First-principles data

crystal	space group	theory	net moment [μB per atom]
orthorhombic EuNH₁₁B₂	Pnma	DFT-r2SCAN	0.47